Simulation summary

SnCuNiMg2Sb (space group R3m) by r2SCAN+rVV10, for the best-conducting or the mean polarisation (remark: above a zero of ε1 at 2.05 eV that is too damped to count) -> lowest plasmon energy for the most conductive or the average polarisation 14.83 eV
Bi2Li4O (space group I4/mmm) by r2SCAN, for the best-conducting or the mean polarisation -> lowest plasmon energy for the most conductive or the average polarisation 3.84 eV
Ga3ZnCa2 (space group P-6m2) by r2SCAN, for the best-conducting or the mean polarisation (remark: above a zero of ε1 at 4.20 eV that is too damped to count) -> lowest plasmon energy for the most conductive or the average polarisation 12.88 eV
NiTa2B2 (space group Immm) by r2SCAN, for the best-conducting or the mean polarisation (remark: above a zero of ε1 at 1.69 eV that is too damped to count) -> lowest plasmon energy for the most conductive or the average polarisation 22.60 eV
Sc2Si (space group Pnma) by r2SCAN, for the best-conducting or the mean polarisation (remark: above a zero of ε1 at 0.27 eV that is too damped to count) -> lowest plasmon energy for the most conductive or the average polarisation 15.47 eV
C14 Laves phase Zn2Mg by r2SCAN, for the best-conducting or the mean polarisation (remark: above a zero of ε1 at 0.69 eV that is too damped to count) -> lowest plasmon energy for the most conductive or the average polarisation 12.20 eV